{"formula": "Co₂PdPtNi₈", "sg": "C2/m", "xc": "rVV10", "remark": "doubtful: it includes the strain energy of another functional's geometry", "enthalpy of formation [eV atom⁻¹]": 0.03}